Simulation summary

| crystal | symmetry | theory | direct absorption onset at α = 1 μm⁻¹ [eV] | calculated optical absorption onset relative to E$_{g}$ [eV] | direct absorption onset at α = 10 μm⁻¹ [eV] | coefficient of direct absorption for 589 nm light [per μm] | ideal solar conversion efficiency of a 0.5 micron thick PV cell without phonon-assisted absorption [%] |
|---|---|---|---|---|---|---|---|
| ZrO$_{2}$ | Pnma, orthorhombic | r2SCAN shifted to the HSE06 gap | 6.19 | 0.38 | 6.33 | 0.00 | 0.0 |
| Rb$_{2}$HgTiS$_{4}$ | Fddd, orthorhombic | r2SCAN+rVV10 shifted to the HSE06 gap | 3.07 | 0.04 | 3.60 | 0.00 | 3.6 |
| CsBe$_{2}$AcF$_{8}$ | R-3, rhombohedral | r2SCAN shifted to the HSE06 gap | 9.12 | 0.51 | 10.10 | 0.00 | 0.0 |
| LiPbGaF6 | P312 | r2SCAN shifted to the HSE06 gap | 6.69 | 0.23 | 6.76 | 0.00 | 0.0 |